the Boltzmann equation for a metal (on r²SCAN's electron-phonon coupling, with PBEsol's spin-orbit correction) gives Hf₂AlN MAX phase [#194] (spin-orbit: if heavy) a phonon-limited electrical resistivity at room temperature (r2SCAN, including any spin-orbit correction) of 20.13 μΩ cm, a phonon-limited resistivity along the most conductive direction at room temperature of 17.81 μΩ cm, a ratio of the largest to the smallest principal resistivity of 1.53, an electron mean free path λ at room temperature (r2SCAN, with any SOC correction) of 8.3 nm, a τ_Drude (300 K, r2SCAN, SOC-corrected where applicable) of 13.4 fs and a r2SCAN square-wire resistivity ρ (w = 8 nm, T = 300 K, any SOC correction included) of 32.0 μΩ cm.